{"compound": "Cs4PtO4", "space_group": "C2/m", "method": "r²SCAN+rVV10", "conventional cell volume (Z = 2) [Å³]": 426.4, "volume per atom [Å³]": 23.69}
{"compound": "TiPtGe2", "space_group": "Pmn21", "method": "PET-OMAD-S (machine-learned potential)", "conventional cell volume (Z = 2) [Å³]": 129.9, "volume per atom [Å³]": 16.24}
{"compound": "CsAgPo", "space_group": "P4/nmm", "method": "r²SCAN", "conventional cell volume [Å³]": 231.4, "number of formula units Z": 2}
{"compound": "B2 LaMg", "space_group": "Pm-3m", "method": "PBEsol", "conventional cell volume (Z = 1) [Å³]": 59.76, "volume per atom [Å³]": 29.88}
{"compound": "MnSn2O6", "space_group": "P42/mnm", "method": "r²SCAN+U+rVV10", "conventional cell volume (18 atoms) [Å³]": 199.1}
{"compound": "Ge2TeSe", "space_group": "R3m", "method": "PBEsol", "conventional cell volume (hexagonal axes) [Å³]": 575.9, "number of formula units Z": 6, "volume per atom [Å³]": 24.00}
{"compound": "Y-Pb compound Y₂Pb", "space_group": "P4/nmm", "method": "PET-MAD-S 1.6 (machine-learned potential)", "conventional cell volume (6 atoms) [Å³]": 178.7}
{"compound": "Ag₃NO₄", "space_group": "P-43m", "method": "AM05", "conventional cell volume [Å³]": 103.8, "number of atoms in the cell": 8}
{"compound": "Ag4CuNiSb2", "space_group": "Pmm2", "method": "MACE-MPA-0 (machine-learned potential)", "conventional cell volume (Z = 1) [Å³]": 144.1}
{"compound": "Ba3Sc2O5Se", "space_group": "P4/mmm", "method": "r²SCAN", "conventional cell volume [Å³]": 200.6, "number of formula units Z": 1}
{"compound": "Pt-Al compound Pt₂Al₃", "space_group": "P-3m1", "method": "PW91", "conventional cell volume (Z = 1) [Å³]": 82.32}
{"compound": "copper scandium aluminum oxide (Cu₂ScAlO₄)", "space_group": "P-3m1", "method": "MACE-MPA-0 (machine-learned potential)", "conventional cell volume (Z = 1) [Å³]": 94.01}
{"compound": "Fe-Pt-Ni compound FePt₂Ni", "space_group": "Pmm2", "method": "PBEsol", "conventional cell volume [Å³]": 53.10, "number of atoms in the cell": 4, "volume per atom [Å³]": 13.28}
{"compound": "Al3Ga2P5", "space_group": "I-4m2", "method": "PBE", "conventional cell volume [Å³]": 417.7, "number of formula units Z": 2}
{"compound": "GaSb₃N₄", "space_group": "P-43m", "method": "LDA", "conventional cell volume (Z = 1) [Å³]": 131.9}
{"compound": "rubidium scandium sulfide (RbScS₂)", "space_group": "R-3m", "method": "WC", "conventional cell volume (hexagonal axes) [Å³]": 283.8, "number of formula units Z": 3, "volume per atom [Å³]": 23.65}
{"compound": "Mg₃HgTe₂Se₂", "space_group": "Cmm2", "method": "WC", "conventional cell volume [Å³]": 488.6, "number of formula units Z": 2}
{"compound": "LiGaSnSe4", "space_group": "I-4", "method": "r²SCAN+rVV10", "conventional cell volume (Z = 2) [Å³]": 365.0}
{"compound": "Ag₄PbSeI₄", "space_group": "P3m1", "method": "r²SCAN", "conventional cell volume [Å³]": 333.2, "number of atoms in the cell": 10}
{"compound": "rubidium nickel antimonide (Rb₂NiSb₂)", "space_group": "Cmcm", "method": "r²SCAN", "conventional cell volume [Å³]": 687.2, "number of formula units Z": 4}
{"compound": "hafnium titanium nitride (HfTi₃N₄)", "space_group": "P6₃/mmc", "method": "r²SCAN", "conventional cell volume [Å³]": 160.2, "number of formula units Z": 2}
{"compound": "rock-salt PbSe", "space_group": "Fm-3m", "method": "PBEsol", "conventional cell volume (8 atoms) [Å³]": 226.9}
{"compound": "Fe-Co compound Fe₃Co₂", "space_group": "R-3m", "method": "r²SCAN", "conventional cell volume (hexagonal axes) [Å³]": 171.6, "number of formula units Z": 3}
{"compound": "W-Mo-Cu-Al compound WMoCuAl₉", "space_group": "P312", "method": "MACE-MPA-0 (machine-learned potential)", "conventional cell volume (12 atoms) [Å³]": 178.1}